[r2SCAN meta-GGA] Mo4WV4 (space group I4/mmm): L* value = 82, CIELAB a* = -1, CIELAB b* = 1, CIE 1976 a,b chroma = 2
[r²SCAN+rVV10] brownmillerite Ca2Al2O5(010) on a ferroelectric orthorhombic HfO2(110) substrate: work of separation W_sep = 2.36 J m-2, shortest distance across the interface = 1.80 angstrom, interfacial dipole energy = 0.573 eV
[r2SCAN meta-GGA] ScCuO (space group P3): theoretical density = 5.25 g/cm^3, decomposition energy (negative if stable) = 114 meV per atom, cohesive energy per atom = 5.72 eV/atom, density of states at the Fermi level = 0.26 per eV per atom
[r2SCAN meta-GGA] RbClF6 (space group R-3m), fixed RbBrF6 cell (remark: without LO-TO splitting): highest phonon wavenumber at q = 0 (without LO–TO splitting) = 584 1/cm
[r2SCAN meta-GGA] BiSn2In3 (space group P21/m): density of states at the Fermi energy including spin-orbit interaction = 0.45 per eV per atom
[r²SCAN+rVV10] La3N2Cl3 (space group Cmcm): nitrogen electric field gradient (Vzz) = -0.71 ×10²¹ V/m², (Vxx − Vyy)/Vzz at the N site = 0.97, N quadrupolar coupling constant CQ (absolute value) = 0.350 MHz, position of the highest-frequency peak in the nitrogen NQR spectrum = 0.347 MHz
[r2SCAN meta-GGA] Ga3PdCa (space group Cmcm): L* value = 82, CIELAB a* = -2, CIELAB b* = 7, CIE 1976 a,b chroma = 7
[r2SCAN meta-GGA] Sc6TeO12 (space group R-3), neutral Te vacancy, Te-rich: unrelaxed defect formation energy = 14.75 eV, change in total magnetic moment = 0.0 μB
[r2SCAN meta-GGA] La4C3 (space group I-43d): lowest q = 0 optical phonon frequency ν_opt (minus sign if imaginary) = -66.61 1/cm
[r2SCAN meta-GGA] Cr2PdBaO8 (space group P-3): m(Pd) = 1.15 μB, m(Cr) = 0.12 μB
[vdW-DF-C09] BiPb2Sr (space group P4/mmm), under biaxial strain of +0.8% in the (110) plane (remark: doubtful: the differences between the cells may be largely numerical noise or rounding): lowest q = 0 optical phonon frequency ν_opt (minus sign if imaginary) = 47.72 1/cm
[r2SCAN meta-GGA] CoFeTi2Sb2 (space group R3m): m(Fe) = 1.85 μB, m(Co) = 0.05 μB
[G0W0@r²SCAN] NbSc2 (space group C2/m): hot-electron lifetime at 2 eV (G0W0) = 4.0 fs, inelastic mean free path (IMFP) of 2 eV electrons from G₀W₀ = 0.7 nm, inelastic mean free path (IMFP) of 5 eV electrons from G₀W₀ = 0.2 nm, τh at 2 eV (G₀W₀) = 2.6 fs, inelastic scattering length of holes at 2 eV in the G0W0 approximation = 0.6 nm
[r²SCAN+rVV10] ilmenite-type TlSbO3, 300 K: upper cut-off frequency enclosing 50% of the integrated spectral thermal conductivity κ(ω) for 100 nm grains = 120 1/cm, upper cut-off frequency enclosing 90% of the integrated spectral thermal conductivity κ(ω) for 100 nm grains = 303 1/cm
[HSE06 hybrid DFT] amorphous HfSiO4, Ti on Si's site, mean over sites (remark: this method missed its lab check; a learned potential made the glass; often inside a band): vertical trap level above the valence band edge for q = 0 → -1 = 5.92 eV, vertical (Franck–Condon) 0 → -1 transition level below the CBM = 0.01 eV
[DFT-LDA] magnesium metasilicate (space group R32): E_f = -3.1 eV/atom; vs experiment: MgSiO3 (enstatite, Pbca): formation enthalpy = -1550 kJ/mol (298 K)
[r²SCAN+U shifted to the HSE06 gap] VCrGa2O6 (space group R3): refractive index perpendicular to the c axis at 589 nm = 2.14, nc(589 nm) = 2.12
[r²SCAN+U] NiTe4O12 (space group P1): μ_0M_s = 0.11 T
[HSE06 with spin–orbit coupling] InP0.4375As0.5625/GaSb0.625As0.375 interface (substrate: InP(001)): conduction band offset Ec(GaAs0.375Sb0.625) − Ec(InAs0.5625P0.4375) = 0.467 eV, valence band offset Ev(InAs0.5625P0.4375) − Ev(GaAs0.375Sb0.625) = -0.586 eV, computed energy gap of InP0.4375As0.5625 = 0.767 eV, computed energy gap of GaSb0.625As0.375 = 0.648 eV
[DFT (PBEsol)] InCd (space group I41md): E_f = 0.1 eV/atom
[r2SCAN meta-GGA] TaAm2YO6 (space group P21/c): b-axis electron effective mass = 0.67 mₑ, effective mass mn* for electrons 17° away from the a axis = 1.1 mₑ, electron effective mass at 17° from c* = 2.0 mₑ
[r²SCAN+rVV10] In2Te (space group P-3m1): E_f = -0.3 eV/atom; vs experiment: In2Te (phase not stated): formation enthalpy = -19.1 kcal/mol (298 K)
[r2SCAN meta-GGA] SnCoSc (space group Pnma), spin polarization neglected: V/N = 18 Å3/atom
[DFT (PBEsol)] NiPtCo4Fe4 (space group Amm2), -1.5% [001] uniaxial strain: longest Fe–X distance (X = first-shell neighbor) = 2.563 angstrom, mean transverse strain ε_trans = 0.542 %